Crystal & Symmetry & Case & Functional & Result \\
\hline
tetragonal Ir$_{2}$MgAl & P4/mmm & - & r2SCAN & frequency of the lowest Γ-point optical mode (negative values denote imaginary frequencies) 119.0 1/cm \\
tetragonal CaMgSe$_{2}$ & P4/mmm & - & PET-OMAD-S+D3(BJ) (machine-learned potential) & frequency of the lowest Γ-point optical mode (negative values denote imaginary frequencies) 68.46 1/cm \\
hexagonal W$_{2}$TiMoTe$_{8}$ & P$\bar{6}$m2 & -1.5% uniaxial deformation along [11$\bar{2}$0] & rVV10 & frequency of the lowest Γ-point optical mode (negative values denote imaginary frequencies) 13.35 1/cm \\
orthorhombic NbAu & Pmma & - & PBEsol & frequency of the lowest Γ-point optical mode (negative values denote imaginary frequencies) 78.02 1/cm \\
rhombohedral In$_{4}$GaAs$_{3}$Sb$_{2}$ & R3m & P = 6 GPa & r2SCAN & frequency of the lowest Γ-point optical mode (negative values denote imaginary frequencies) 22.41 1/cm \\
monoclinic SnGeSi$_{6}$ & Cm & - & MACE-MPA-0 (machine-learned potential) & frequency of the lowest Γ-point optical mode (negative values denote imaginary frequencies) 85.71 1/cm \\
tetragonal CaMg$_{2}$H$_{6}$ & P4/mmm & using the SrMg$_{2}$H$_{6}$ cell parameters & AM05+SOC & frequency of the lowest Γ-point optical mode (negative values denote imaginary frequencies) 112.2 1/cm \\
cubic Pt$_{3}$ZrO & Pm$\bar{3}$m & - & MACE-MPA-0 (machine-learned potential) & frequency of the lowest Γ-point optical mode (negative values denote imaginary frequencies) -94.37 1/cm \\
monoclinic CdHgZn$_{2}$S$_{4}$ & Cm & uniaxial ε_[010] = +1.5%, ε$_{⊥}$ = 0 & r2SCAN & frequency of the lowest Γ-point optical mode (negative values denote imaginary frequencies) 28.23 1/cm; average high-frequency dielectric constant 6.112; static refractive index n(0) averaged over directions 2.472 \\
rhombohedral Ba$_{3}$Sc$_{4}$O$_{9}$ & R$\bar{3}$ & +3% isotropic strain within the (11$\bar{2}$0) plane & r2SCAN & frequency of the lowest Γ-point optical mode (negative values denote imaginary frequencies) 34.89 1/cm; average high-frequency dielectric constant 4.293; static refractive index n(0) averaged over directions 2.072 \\
trigonal Mg$_{3}$Cd$_{2}$HgTe$_{6}$ & P3m1 & - & HSE06 & frequency of the lowest Γ-point optical mode (negative values denote imaginary frequencies) 18.35 1/cm \\
MnAu2Ga & Fm-3m & - & HSE06 & frequency of the lowest Γ-point optical mode (negative values denote imaginary frequencies) 70.93 1/cm \\